* zinc-blende ZnSe (space group F-43m): r²SCAN volume of the unit cell 181.8 Å³, number of atoms in the cell 8
* TiGe (space group Immm, #71): HSE volume of the unit cell (Z = 8) 262.7 Å³
* ordered Ga0.4Al0.6As0.2Sb0.8 (space group Cm, #8): r²SCAN volume of the unit cell (20 atoms) 558.6 Å³, volume per atom 27.93 Å³
* SrNaHg2 (space group Fm-3m, #225): GGA-PBE volume of the unit cell 475.0 Å³, number of atoms in the cell 16
* Cs3Ag2I (space group P4/mmm): HSE volume of the unit cell 293.8 Å³, number of formula units Z 1
* ScHfRu2 (space group Fm-3m, #225): r²SCAN volume of the unit cell (16 atoms) 264.0 Å³
* VOSe (space group Cmmm, #65): GGA-PBEsol volume of the unit cell (12 atoms) 167.2 Å³
* Ba2SrInO (space group P4/mmm): GGA-PBEsol volume of the unit cell (5 atoms) 151.5 Å³, volume per atom 30.30 Å³
* SrHgBr4 (space group I41/a, #88): r2SCAN+rVV10 volume of the unit cell 764.2 Å³, number of atoms in the cell 24, volume per atom 31.84 Å³
* Mg2RuSi2 (space group C2/m, #12): r²SCAN volume of the unit cell (Z = 4) 336.2 Å³, volume per atom 16.81 Å³
* Cs2Ag2NiPdSe4 (space group Pmm2, #25): r2SCAN+rVV10 volume of the unit cell 273.8 Å³, number of atoms in the cell 10, volume per atom 27.38 Å³
* La2Rh3ZnGe4 (space group P-4m2, #115): r²SCAN volume of the unit cell 189.1 Å³, number of formula units Z 1, volume per atom 18.91 Å³
* FeCo2Ni4Au (space group Pmm2, #25): MACE-MPA-0 (machine-learned potential) volume of the unit cell 96.26 Å³, number of formula units Z 1, volume per atom 12.03 Å³
* chalcopyrite BeSiAs2: MACE-MPA-0+D3(BJ) (machine-learned potential) volume of the unit cell 299.1 Å³, number of formula units Z 4
* Na3CuO3 (space group P42/mnm, #136): SevenNet-l3i5 (machine-learned potential) volume of the unit cell (28 atoms) 382.3 Å³
* Ge4Sn (space group C2/m): PET-OMAD-S (machine-learned potential) volume of the unit cell (20 atoms) 500.3 Å³